Calculated properties

(101)-oriented Sr2MnTeO6 surface in I4/m, no. 87, outermost layer half a plane of Mn, subsurface O
functional: r2SCAN+U
specific surface energy: 1.16 J m-2

(001)-oriented MnFeSi2O6 surface in C2/c, no. 15, outermost layer O, subsurface O and O
functional: r2SCAN+U
specific surface energy: 1.49 J m-2